Mo(Se0.6335Te0.3665)2 [P63/mmc], disordered solid solution by DFT-HSE06 -> calculated band gap with spin-orbit coupling 1.32 eV, calculated least direct gap 1.74 eV, calculated gap bowing -0.04 eV
ScIrZn2 [I4/mmm] by DFT-r2SCAN -> calculated band gap with spin-orbit coupling 0.00 eV
La2MnPt3Sb4 [P-4m2] by DFT-r2SCAN -> calculated band gap with spin-orbit coupling 0.00 eV
(Sb0.75Y0.25)2S3 [Pnma], disordered solid solution by DFT-HSE06 -> calculated band gap with spin-orbit coupling 2.07 eV
Zr2NiIr [P21/m] by DFT-r2SCAN -> calculated band gap with spin-orbit coupling 0.00 eV
Zr2Rh3Ir3 [Pmmm] by DFT-r2SCAN -> calculated band gap with spin-orbit coupling 0.00 eV
GaInSb (Ga content 88.9%) [F-43m], disordered solid solution by DFT-HSE06 -> calculated band gap with spin-orbit coupling 0.55 eV, calculated gap bowing 0.52 eV
HfTa3Mn8 [P3m1] by DFT-r2SCAN -> calculated band gap with spin-orbit coupling 0.00 eV
Mg4BiSbN [Cmcm] by DFT-r2SCAN -> calculated band gap with spin-orbit coupling 0.00 eV
RbPb2F7 [Cmmm] by DFT-HSE06 -> calculated band gap with spin-orbit coupling 0.00 eV
ZnSn0.375Si0.625As2 [I-42d], disordered solid solution by DFT-HSE06 -> calculated band gap with spin-orbit coupling 1.45 eV
Hf4Ir3Cu [Pmm2] by DFT-r2SCAN -> calculated band gap with spin-orbit coupling 0.00 eV
Y6Bi5Te [C2/m] by r2SCAN+rVV10 -> calculated band gap with spin-orbit coupling 0.00 eV
HfZrCN [R3m] by DFT-r2SCAN -> calculated band gap with spin-orbit coupling 0.00 eV
Ce3Th2PaN6 [C2/m] by DFT-r2SCAN -> calculated band gap with spin-orbit coupling 0.00 eV
La2NiIr [Amm2] by DFT-r2SCAN -> calculated band gap with spin-orbit coupling 0.00 eV